Simulation summary

compound, space group, functional, remark, result
Li5Ir6Al, Immm, N12, -, unit cell volume (24 atoms) 288.5 Å³
epsilon-Cu3Sn, Pmmn, GGA-PBEsol, -, unit cell volume (8 atoms) 110.6 Å³
Ir8Ni, I4/mmm, SCAN, -, unit cell volume (18 atoms) 239.4 Å³
CaZn2PAs, P2/m, PET-MAD-S 1.6 (machine-learned potential), -, unit cell volume (Z = 1) 107.9 Å³
ScAl7N8, P3m1, GGA-PBEsol, -, unit cell volume 174.4 Å³; number of formula units Z 1
GaBNP, C2/m, SevenNet-l3i5+D3(BJ) (machine-learned potential), -, unit cell volume 201.8 Å³; number of atoms in the cell 16; volume per atom 12.61 Å³
In3N2Sb, P31m, r²SCAN, -, unit cell volume (Z = 2) 251.8 Å³
Hf2Ti2N3, R3m, PET-OMat-S (machine-learned potential), -, unit cell volume (hexagonal axes) 253.5 Å³; number of atoms in the cell 21; volume per atom 12.07 Å³
W4S4Se3Te, Pm, GFN1-xTB (tight binding), doubtful: it relaxed to a cell whose proportions differ from the given one's by over 8%, unit cell volume (12 atoms) 215.8 Å³
Zr4LiCu, Cmmm, MACE-MPA-0 (machine-learned potential), -, unit cell volume 238.5 Å³; number of atoms in the cell 12; volume per atom 19.88 Å³
Ba6Cr5Ge5O24, I4_1/a, r2SCAN+U, -, unit cell volume (Z = 4) 2163 Å³
KBa2SnS4Cl, I4/mcm, GGA-PBE, -, unit cell volume (36 atoms) 1089 Å³
Ti2VO5, Cc, r2SCANh, -, unit cell volume (32 atoms) 336.6 Å³; volume per atom 10.52 Å³
Co2Te3, P6_3/mcm, r2SCAN+rVV10, -, unit cell volume (10 atoms) 204.6 Å³
La2VNiO6, R-3, HSE, not the ground state, unit cell volume (hexagonal axes) 352.7 Å³; number of formula units Z 3
La4S2TeSeH4, C2/m, r2SCAN+D3(BJ)-ATM, -, unit cell volume 468.4 Å³; number of atoms in the cell 24; volume per atom 19.52 Å³
Ti2YN, P6_3/mmc, PET-OMat-S (machine-learned potential), -, unit cell volume 133.7 Å³; number of atoms in the cell 8; volume per atom 16.72 Å³
MgZn2O3, P-3m1, r²SCAN, -, unit cell volume (6 atoms) 57.45 Å³; volume per atom 9.575 Å³
TiAu2Cu, P4/mmm, AM05, -, unit cell volume (Z = 1) 60.75 Å³
In3PAs2, I-4m2, PET-OMAD-S (machine-learned potential), -, unit cell volume 327.3 Å³; number of atoms in the cell 12; volume per atom 27.27 Å³
C24H22CuN4O10S2, P-1, r2SCAN+rVV10, -, unit cell volume (63 atoms) 596.6 Å³
Pb2Sn2SeTe3, R-3m, r²SCAN, -, "unit cell volume (hexagonal axes, 24 atoms) 773.0 Å³; volume per atom 32.21 Å³"
ZrW3CrN5, R3m, MACE-MPA-0 (machine-learned potential), -, unit cell volume (hexagonal axes) 309.4 Å³; number of formula units Z 3
ScGaO3, P6_3cm, GGA-PBEsol, -, unit cell volume (Z = 6) 325.8 Å³
Tl2BiP2S7, C2/c, AM05, -, unit cell volume (96 atoms) 2602 Å³; volume per atom 27.10 Å³
Y2RuSi, P4/mmm, OFR2, -, unit cell volume (Z = 1) 81.07 Å³
Be4CdTe5, P3m1, PET-MAD-S 1.6 (machine-learned potential), -, unit cell volume (Z = 2) 499.2 Å³
ScInAl2O6, R3, MACE-MPA-0 (machine-learned potential), -, "unit cell volume (hexagonal axes, Z = 3) 309.0 Å³; volume per atom 10.30 Å³"
In8GeSi7O28, Cm, r2SCANh, -, unit cell volume 1057 Å³; number of formula units Z 2; volume per atom 12.01 Å³
SrMgAsI, R-3m, rVV10, -, "unit cell volume (hexagonal axes, Z = 6) 774.3 Å³"
W3MoS7O, Pm, PET-OMAD-S+D3(BJ) (machine-learned potential), -, unit cell volume 191.1 Å³; number of atoms in the cell 12
TiTaSe4, P2/m, r2SCAN+rVV10, -, unit cell volume (Z = 1) 132.8 Å³